DFT results

r2SCAN and HSE06 gives Ag2FeSiS4 in Pc (remark: signs depend on the cell's orientation) a piezoelectric stress coefficient e31 of 0.08 C m⁻², a piezoelectric stress coefficient e32 of -0.07 C m⁻², a piezoelectric stress coefficient e33 of -0.03 C m⁻² and a piezoelectric stress coefficient e35 of 0.16 C m⁻².